First-principles data

formula	space group	method	result
Sn2S3Te	No. 31	rVV10	unit cell volume (12 atoms) 319.4 Å³
CdHgZn3S5	No. 160	r²SCAN	volume of the conventional unit cell (hexagonal axes) 656.5 Å³; number of formula units Z 3
HgGaS2Cl	No. 10	GGA-PBE	unit-cell volume (5 atoms) 125.0 Å³
AuCu2Bi3	P-3m1	LAK	unit cell volume (12 atoms) 297.9 Å³
SnSi3Ge4	I-42m	GGA-PBEsol	volume of the conventional unit cell 365.2 Å³; number of formula units Z 2
Cs2AuCdO	No. 11	GGA-PBEsol	volume of the unit cell (10 atoms) 302.2 Å³
CoNiGeSi	Pmm2	PET-OMat-S (machine-learned potential)	cell volume 49.05 Å³; number of atoms in the cell 4; volume per atom 12.26 Å³
Ti2V2AlC3 MAX phase	-	r²SCAN	unit cell volume (Z = 2) 177.1 Å³
Eu2Co3RuP4	No. 21	r²SCAN	volume of the conventional unit cell 320.8 Å³; number of formula units Z 2
Zr3Ga5	No. 63	r²SCAN	unit cell volume (32 atoms) 567.5 Å³
K2Pb2Se5	No. 15	SCAN	cell volume V (36 atoms) 1090 Å³; volume per atom 30.28 Å³
KNaCdS2	No. 119	SCAN+rVV10	cell volume (10 atoms) 248.7 Å³; volume per atom 24.87 Å³
ScZr4Ti3Fe16	No. 156	r²SCAN	conventional cell volume 343.9 Å³; number of formula units Z 1
ScGaAlN3	No. 164	PET-OMAD-S (machine-learned potential)	unit cell volume (12 atoms) 115.4 Å³; volume per atom 9.615 Å³
RbCl3	No. 166	vdW-DF-cx	cell volume V (hexagonal axes, Z = 3) 509.8 Å³
C20H16Cl4Cu4N4	P-1	HSE06+D3(BJ)	unit cell volume (Z = 1) 541.3 Å³; volume per atom 11.28 Å³
pyrite-type CdSe2	No. 205	r²SCAN+rVV10	unit-cell volume (Z = 4) 292.7 Å³; volume per atom 24.39 Å³
CuS	No. 160	GGA-PBEsol	unit-cell volume (hexagonal axes) 303.7 Å³; number of atoms in the cell 18
SnMoO4F2	No. 2	r²SCAN+rVV10	unit-cell volume (Z = 2) 194.2 Å³
LiSi2N3	Cc	r²SCAN	unit cell volume 228.2 Å³; number of atoms in the cell 24; volume per atom 9.510 Å³
TiPdSi2	No. 11	GGA-PBEsol	cell volume V (8 atoms) 117.4 Å³
Na2RbPS4	I-42m	r²SCAN+SOC	unit cell volume (Z = 2) 414.4 Å³
MgAl2ZrO6	P4/mmm	LDA	unit cell volume (Z = 1) 92.82 Å³
AgHgAsS3	No. 9	PET-OMat-S (machine-learned potential)	cell volume 566.8 Å³; number of formula units Z 4; volume per atom 23.62 Å³